First-principles data

| crystal | symmetry | theory | result |
|---|---|---|---|
| Cs2Yb2AsP | P4mm | r2SCAN+rVV10 | cesium 5p occupation number per atom 5.9; normalized first moment of the occupied Cs 5p projected density of states about E_F -10.97 eV; ytterbium 5d occupation number per atom 1.6; normalized first moment of the occupied Yb 4f projected density of states about E_F -0.09 eV; arsenic 4s occupation number per atom 1.5 |
| YScInGa | F-43m | r²SCAN | yttrium 4d occupation number per atom 2.3; normalized first moment of the occupied Y 4d projected density of states about E_F -2.40 eV; scandium 3d occupation number per atom 1.8; normalized first moment of the occupied Sc 3d projected density of states about E_F -1.60 eV; indium 5s occupation number per atom 1.2; normalized first moment of the occupied In 5s projected density of states about E_F -6.13 eV |